Calculated properties

With MACE-MPA-0 (machine-learned potential), we obtain for Na2RuO2Cl4 (space group I4/mmm, #139) an elastic stiffness coefficient c44 of 6.27 GPa, a Poisson's ratio (Voigt–Reuss–Hill average) of 0.296, a polycrystalline P-wave velocity of 3.386 km/s, a v_t (polycrystal) of 1.822 km/s and a Debye temperature (elastic) of 220.5 K.
With r2SCAN, we obtain for Al6Si5 (space group R-3c, #167) (-2.4% (0001) biaxial strain) a calculated energy gap of 0.50 eV.
With WC, we obtain for Mg2Au2Ga (space group Immm, #71) (+3% (010) biaxial strain) a density of electronic states g(E) within roughly 0.2 eV on either side of the Fermi level of 0.314 states/eV per atom.
Calculations on Zr8C5 (space group P4332) with r2SCAN yield an elastic shear modulus of 97.6 GPa, an E-modulus of 241 GPa, a Poisson coefficient of 0.23, a theoretical density of 6.24 g/cc, a K of 152 GPa and an elastic anisotropy index Aᵁ of 0.19.
Calculations on 3R-zirconium dichloride (space group R3m, #160) with r²SCAN+rVV10 yield an electron effective mass m* of 0.86 m_0.
With r2SCAN, we obtain for BaY2PdO5 (space group P4/mbm, #127) a mass-specific heat capacity at room temperature of 0.382 kJ/(kg K).
Calculations on InAl5As3P3 (space group P3m1, #156) (-1% (0001) biaxial strain) with HSE06 yield a lattice strain Δd/d_0 of the (0001) planes of 0.522 %.
With HSE06, we obtain for a (0 0 1)-oriented surface of Ba3Y2Cu2PtO10 (space group C2/m, #12) (outermost layer half a layer of O, subsurface Cu, from the bulk band edges) a CBM depth below vacuum of 2.61 eV.
Calculations on Ba2RuAgN (space group P4/mmm) with r²SCAN+rVV10 yield a volume-normalized absorption cross section of a small nanosphere in water (400–700 nm) of 28 μm²/μm³ and a volume-normalized absorption cross section of a small nanosphere in water (700–1350 nm) of 6.4 μm²/μm³.
Calculations on NaLiSrSiO4 (space group I-4, #82) ((001) biaxial strain, ε_∥ = -3%, ε_⊥ = 0) with r²SCAN+D4 yield a lowest zone-center optical phonon frequency (negative if imaginary) of 179.5 cm-1, a direction-averaged optical dielectric constant of 2.844, a direction-averaged n(0) of 1.687 and an extraordinary minus ordinary refractive index of 0.022.
Calculations on Sr(AsF6)F (space group P-1, #2) with r2SCAN yield a ∂E_g/∂p of -7.2 meV/GPa, a calculated slope of E_g versus the natural logarithm of volume of 0.22 eV, a calculated hydrostatic deformation potential of the lowest direct gap (dE/d ln V) of 0.21 eV and a K of 31.0 GPa.
With r2SCAN, we obtain for Sr3SiP4 (space group Pnma, #62) (for T = 600 K) a Λ_median of heat-carrying phonons of 16 nm, a median v_g (heat carriers) of 2.6 km/s and a median phonon lifetime (heat-carrying modes) of 4.9 ps.
With r²SCAN with HSE06 band edges, we obtain for v(Bi) in BiZnO3 (space group R3, #146) (Wyckoff position 3a at (0, 0, 0.28), chemical potentials set by the host's decomposition phases) a formation energy (E_F = E_g/2) of -1.32 eV.
With r2SCAN, we obtain for La6CoRh2Pt (space group R3, #146) a mean atomic volume of 29.3 Å3/atom.
With r2SCAN, we obtain for Sr2RhHfO6 (space group Fm-3m, #225) a mean atomic volume of 12.9 Å3/atom.
With r²SCAN+rVV10, we obtain for Rb3Pb2USe6 (space group C2/m, #12) a main component V_zz of the EFG tensor at Pb of -1.55 ×10²¹ V/m² and an asymmetry parameter of the electric field gradient at Pb of 0.78.